Calculated properties

## manganese(II) chloride (MnCl2) (Fd-3m, #227), (110) slab
r2SCAN+U+rVV10 results
γ_surf: 0.41 J m⁻²

## Ta-Nb-Mn compound Ta2Nb2Mn (I4/mmm, #139), (101) slab, thickness t = 12.4 Å
r2SCAN+rVV10 results
γ_surf: 3.18 J m⁻²

## CrSn6Ge6Te13 (P1), (110) surface
r²SCAN results
γ_surf: 0.21 J m⁻²

## USbAs(001) slab (P4/nmm, #129)
r2SCAN+rVV10 results
γ_surf: 0.91 J m⁻²